We ran PET-MAD-S 1.6+D3(BJ) (machine-learned potential) on Cd2ZnHgS4 (No. 38) and found that its shear modulus (Hill average) is 16.82 GPa, its Young's modulus (Hill average) is 46.35 GPa, its highest zone-centre vibration of the computed cell is 317.1 cm⁻¹, its energy of mixing from HgZn3S4 and HgCd3S4 in the Amm2 structure is 11.21 meV/atom, its Poisson's ratio (Hill average) is 0.378 and its longitudinal speed of sound in a polycrystal is 3.972 km/s.
When ZrNp3Cs3Se8 (No. 166) is calculated with r2SCAN+rVV10, the net magnetic moment is 0.8 μB per atom.
When the (10-12) surface of NiAs-type MgTe (P63/mmc) (ending in Te over 2 Mg) is calculated with r2SCAN+rVV10, the outer atoms move out from slab middle (Te) is 0.06 Å.
We ran DFT-r2SCAN on Cu3Ni (No. 221) (temperature: 300 K) and found that its median free path (heat carriers) is 10 nm, its median speed (heat carriers) is 2.6 km/s and its median lifetime (heat carriers) is 3.6 ps.
We ran r2SCAN with spin–orbit coupling on Fe2HfThH6 (No. 166) and found that its r2SCAN gap with the coupling is 0.83 eV.
When Hg2Zn2SeTe3 (No. 156) is calculated with DFT-HSE06, the mean electron effective mass is 0.05 electron masses.
We ran r2SCAN+rVV10 shifted to the HSE06 gap on RuHo4Br5 (No. 134) and found that its refractive index at long wavelengths is 2.96, its electronic permittivity is 8.74, its refractive index at 589 nm is 2.66, its birefringence at long wavelengths is 0.090, its birefringence at 589 nm is 0.083 and its onset of direct absorption at 1 per μm is 0.96 eV.
When CaYPS (R3m) is calculated with DFT-PBEsol, the mean electron effective mass is 0.27 electron masses.
We ran r2SCAN+rVV10 on Ge4SeS3 (P-1) and found that its lattice thermal conductivity in its best direction at 300 K by the Boltzmann equation in r2SCAN is 7.54 W/(m K).
When Zr2HfC2 (11-1) (No. 15) is calculated with DFT-r2SCAN, the work function is 3.4 eV.
When F on O's site in Li4GeO4 (Cmcm) (site 8f at 0 0.2 0.51) is calculated with r2SCAN with HSE06 band edges, the zero phonon line (hole capture at charge 0) is 4.29 eV, the relaxation energy (hole capture at charge 0) is 2.07 eV, the mean phonon energy (hole capture at charge 0) is 57 meV, the lower bound on the Huang Rhys factor (hole capture at charge 0) is 36.4, the classical barrier to nonradiative capture (hole capture at charge 0) is 0.60 eV and the emission peak if radiative (hole capture at charge 0) is 2.22 eV.
We ran r2SCAN+rVV10 on WTl6Cl12 (No. 148) and found that its formation energy is -1.1 eV per atom.
We ran DFT-r2SCAN on Rh5VMg2B2 (No. 127) and found that its field gradient Vzz (Mg) is -0.30 ×10²¹ V/m², its field gradient's asymmetry (Mg) is 0.28, its quadrupole coupling size (Mg) is 1.46 MHz, its highest NQR line (Mg) is 0.430 MHz, its field gradient Vzz (V) is -3.50 ×10²¹ V/m² and its field gradient's asymmetry (V) is 0.01.
We ran DFT-r2SCAN on Ca3Si4 (P63/m) and found that its theoretical band gap is 0.5 eV. In experiments on Ca3Si4 (P63/m), the band gap is 0.63 eV (indirect; film composition close to Ca3Si4).
We ran DFT-r2SCAN on GaInOSe2 (No. 9) (remark: doubtful: it relaxed to a cell whose proportions differ from the given one's by over 8%) and found that its lowest optical phonon at the zone centre (negative if imaginary) is 30.06 cm⁻¹, its mean electronic relative permittivity is 5.396 and its long-wavelength refractive index (mean over directions) is 2.323.
We ran r2SCAN+rVV10 on BaZnMnSe3 (Cmcm) and found that its mean field temperature is 81 K and its Curie Weiss temperature is -75 K.